{"formula": "Pd5TlP", "sg": "P4/mmm", "xc": "r²SCAN", "shear modulus [GPa]": 53.8, "Young's modulus [GPa]": 145, "Poisson ratio": 0.35, "density [g/cm³]": 11.5, "hydrostatic bulk modulus [GPa]": 160, "universal anisotropy index": 0.99}
{"formula": "Pd4CuAg4", "sg": "I4/mmm", "xc": "r²SCAN", "colour CIELAB (L*)": 80, "colour CIELAB (a*)": 0.00, "colour CIELAB (b*)": 6, "colour CIELAB (C*)": 6}
{"formula": "Ta3Co5", "sg": "Cmmm", "case": "-3.6% [010] uniaxial strain, lateral dimensions fixed", "xc": "r²SCAN", "density of states within about 0.2 eV of the Fermi level [states/eV per atom]": 0.851, "uniaxial stress, positive in tension [GPa]": -14.24}
{"formula": "PdSn4S3", "sg": "Pm", "case": "Sn-119 Mossbauer data", "xc": "r2SCAN+rVV10", "mean isomer shift against CaSnO3 or SnO2 [mm/s]": 2.98}
{"formula": "InAlAs2", "sg": "R3m", "case": "positive charge carriers (holes)", "xc": "r2SCAN with spin–orbit coupling", "Seebeck coefficient at 900 K (doping 1e+18 per cm³) [μV/K]": 614, "Seebeck coefficient at 900 K (doping 1e+19 per cm³) [μV/K]": 423, "Seebeck coefficient at 900 K (doping 1e+20 per cm³) [μV/K]": 242, "Seebeck coefficient at 900 K (doping 1e+21 per cm³) [μV/K]": 106}
{"formula": "potassium beryllium phosphate (KBePO4)", "sg": "Pna21", "case": "(100) face", "xc": "r²SCAN", "surface energy [J/m2]": 0.57}
{"formula": "CoCO3", "sg": "R-3c", "observed": "bulk modulus 125 GPa", "xc": "BEEF-vdW", "bulk modulus [GPa]": 104}
{"formula": "CuAl(11-2)/tetragonal GeO2(110) stack", "xc": "r2SCAN+rVV10 with HSE06 band edges", "remark": "this method failed a lab check: a barrier's change between two metals on one substrate", "electron barrier [eV]": 0.455, "hole barrier [eV]": 3.30}
{"formula": "alpha-germanium selenide", "sg": "Pnma", "xc": "r2SCAN+rVV10 and r2SCAN", "electron Frohlich coupling": 0.405, "electron polaron binding [meV]": 10, "electron polaron mass [m_e]": 0.29, "hole Frohlich coupling": 0.688, "hole polaron binding [meV]": 18, "hole polaron mass [m_e]": 1.3}
{"formula": "alpha-quartz germania", "case": "oxygen vacancy paired with a hydrogen interstitial", "xc": "r²SCAN", "remark": "v_O–H_i(+3) may not be converged", "metastable transition level above valence band (+3/+2) [eV]": 1.68}
{"formula": "Cd2P3I", "sg": "C2/c", "case": "positive charge carriers (holes)", "xc": "HSE06 with spin–orbit coupling", "Seebeck coefficient at 900 K (doping 1e+18 per cm³) [μV/K]": 703, "Seebeck coefficient at 900 K (doping 1e+19 per cm³) [μV/K]": 506, "Seebeck coefficient at 900 K (doping 1e+20 per cm³) [μV/K]": 312, "Seebeck coefficient at 900 K (doping 1e+21 per cm³) [μV/K]": 138}
{"formula": "Sr2AgSn6", "sg": "Amm2", "xc": "r²SCAN", "shear modulus [GPa]": 25.3, "Young's modulus [GPa]": 63.3, "Poisson ratio": 0.25, "density [g/cm³]": 6.24, "hydrostatic bulk modulus [GPa]": 42.5, "universal anisotropy index": 0.17}